GGA-PBEsol gives ScInB2O6 (space group R-3, no. 148) a unit cell volume (hexagonal axes, Z = 3) of 306.2 Å³.

MACE-MPA-0 (machine-learned potential) predicts that Pt6GaAl (space group P4/mmm, no. 123) has a unit-cell volume of 121.7 Å³, a number of formula units Z of 1 and a volume per atom of 15.21 Å³.

HSE predicts that MgHgZnS3 (space group Imm2) has a conventional cell volume (12 atoms) of 273.0 Å³ and a volume per atom of 22.75 Å³.

r²SCAN gives La2Pt4CuZn3 (space group P-4m2, no. 115) a unit cell volume of 189.0 Å³ and a number of formula units Z of 1.

vdW-DF2 gives cubic perovskite BaSnO3 a cell volume of 77.05 Å³ and a number of atoms in the cell of 5.

revPBE0 predicts that RbKNaReO4 (space group I-4, no. 82) has a unit-cell volume of 303.2 Å³, a number of formula units Z of 2 and a volume per atom of 18.95 Å³.

r²SCAN+rVV10 gives BaSrRh2Co2As4 (space group C222, no. 21) a cell volume V of 389.3 Å³ and a number of formula units Z of 2.

r²SCAN+D4 predicts that NBrCl2 (space group Pmm2, no. 25) has a conventional cell volume (Z = 2) of 275.4 Å³.

r²SCAN predicts that Cu4AgZn8 (space group I4/mmm) has a cell volume V of 356.5 Å³ and a number of formula units Z of 2.

PBEsol0+SOC predicts that Sr2SnTe3Se (space group Ama2, no. 40) has a unit-cell volume of 967.6 Å³, a number of atoms in the cell of 28 and a volume per atom of 34.56 Å³.

r²SCAN gives Au8Sn3Bi3 (space group C2/m) a unit cell volume (28 atoms) of 667.5 Å³.

r²SCAN+SOC gives Ag4Pt2InAl (space group P-6m2, no. 187) a unit-cell volume (8 atoms) of 145.8 Å³.